Computed values

Pd3NaAg2O6 (P2/m, no. 10) by GGA-PBEsol → bulk elastic modulus 113 GPa
CaMg2Ni9 (R-3m) by r²SCAN → bulk elastic modulus 137 GPa
La6C2BiSb (Fm-3m, no. 225) by GGA-PBEsol → bulk elastic modulus 68 GPa
Ti3Cu2 (I4/mmm, no. 139) by optPBE-vdW → bulk elastic modulus 121 GPa
MgTi4Ni5 (P4/mmm) by r²SCAN → bulk elastic modulus 139 GPa
CaMnSiCO6 (R3) by GGA-PBEsol → bulk elastic modulus 87 GPa
CaPdNiP2 (I-4m2, no. 119) by HSE06 → bulk elastic modulus 127 GPa
MnCo2Ni (I-4m2) by SevenNet-l3i5 (machine-learned potential) → bulk elastic modulus 189 GPa